Simulation summary

PET-OMat-S (machine-learned potential) run on V2Pd (P4/nmm) finished: unit cell volume = 84.55 Å³, number of formula units Z = 2, volume per atom = 14.09 Å³
MACE-MPA-0 (machine-learned potential) run on K2RuO2Cl4 (I4/mmm, No. 139) finished: unit cell volume = 503.6 Å³, number of formula units Z = 2
r²SCAN run on InGa4P3Sb2 (R3m, No. 160) finished: unit cell volume (hexagonal axes, 30 atoms) = 741.1 Å³
HSEsol run on ordered Ba0.5Sr0.5I2 (P212121, No. 19) finished: unit cell volume = 1034 Å³, number of atoms in the cell = 24
GGA-PBE run on Rb2Ti2O5 (C2/m) finished: unit cell volume (18 atoms) = 333.9 Å³
r2SCAN+rVV10 run on Tl2ICl (R3m, No. 160) finished: unit cell volume (hexagonal axes) = 439.6 Å³, number of formula units Z = 3, volume per atom = 36.63 Å³
GGA-PBE run on GdScGe (I4/mmm, No. 139) finished: unit cell volume (12 atoms) = 285.5 Å³
GGA-PBEsol run on CaScNi2As2 (P-3m1, No. 164) finished: unit cell volume = 102.6 Å³, number of atoms in the cell = 6, volume per atom = 17.10 Å³
r²SCAN run on Cs2MgBr4 (Fd-3m) finished: unit cell volume (56 atoms) = 2440 Å³
PET-MAD-S 1.6 (machine-learned potential) run on Rb2AgLiTe2 (P-4m2, No. 115) finished: unit cell volume (6 atoms) = 195.1 Å³
r²SCAN run on KIrSeS (P-3m1, No. 164) finished: unit cell volume = 173.9 Å³, number of atoms in the cell = 8, volume per atom = 21.74 Å³
GGA-PBEsol run on Zr2SiAs3 (P-4m2, No. 115) finished: unit cell volume = 108.0 Å³, number of atoms in the cell = 6
HSE03 run on Zr6Al2GaC3 (C2/m) finished: unit cell volume (Z = 2) = 409.8 Å³
GGA-PBEsol run on RuCo2AgCu4 (R-3m, No. 166) finished: unit cell volume (hexagonal axes, Z = 3) = 292.2 Å³, volume per atom = 12.17 Å³
r²SCAN run on SbCN3 (R-3c) finished: unit cell volume (hexagonal axes) = 289.8 Å³, number of atoms in the cell = 30
SevenNet-l3i5 (machine-learned potential) run on CdTaNi2 (P4/mmm, No. 123) finished: unit cell volume = 60.67 Å³, number of formula units Z = 1
r2SCAN+SOC run on CaPdP (Pmc21, No. 26) finished: unit cell volume = 237.6 Å³, number of atoms in the cell = 12, volume per atom = 19.80 Å³
r2SCAN+U run on KCoO2 (I-42d, No. 122) finished: unit cell volume (Z = 4) = 236.2 Å³, volume per atom = 14.76 Å³
r2SCAN+rVV10 run on Ca3PtO4 (C2/m, No. 12) finished: unit cell volume = 212.8 Å³, number of atoms in the cell = 16
r2SCAN+U run on Ba16ZnSc7Mo8O48 (I4mm) finished: unit cell volume = 2197 Å³, number of atoms in the cell = 160
GGA-PBEsol run on Ti2NbMo5 (I4/mmm, No. 139) finished: unit cell volume = 247.3 Å³, number of atoms in the cell = 16
OFR2 run on MgTaAu2 (I4/mmm, No. 139) finished: unit cell volume = 137.8 Å³, number of formula units Z = 2
CHGNet 0.3.0 (machine-learned potential) run on SrPbMgMoO6 (I-4, No. 82) finished: unit cell volume (Z = 2) = 259.5 Å³
PET-OMat-S (machine-learned potential) run on magnesium dititanate (Cmcm, No. 63) finished: unit cell volume = 432.9 Å³, number of formula units Z = 4, volume per atom = 13.53 Å³
PET-OMAD-S (machine-learned potential) run on dilanthanum triselenide (P-3m1, No. 164) finished: unit cell volume (Z = 1) = 146.9 Å³, volume per atom = 29.38 Å³
LDA run on Ag3AuIn8 (P422) finished: unit cell volume (12 atoms) = 251.9 Å³
r²SCAN run on ZrMnPt6 (P4/mmm, No. 123) finished: unit cell volume = 125.1 Å³, number of formula units Z = 1, volume per atom = 15.64 Å³
GFN1-xTB (tight binding) run on WNb3S7Se (P3m1, No. 156) finished: unit cell volume (12 atoms) = 199.3 Å³
r²SCAN run on caesium peroxide (Immm, No. 71) finished: unit cell volume = 211.5 Å³, number of atoms in the cell = 8
rev-vdW-DF2 run on silicon monophosphide (R-3m, No. 166) finished: unit cell volume (hexagonal axes) = 244.9 Å³, number of atoms in the cell = 12
r²SCAN run on Os (P63/mmc) finished: unit cell volume (2 atoms) = 28.02 Å³
r2SCAN+rVV10 run on Tl2CdSnSe4 (C2/c, No. 15) finished: unit cell volume = 1913 Å³, number of atoms in the cell = 64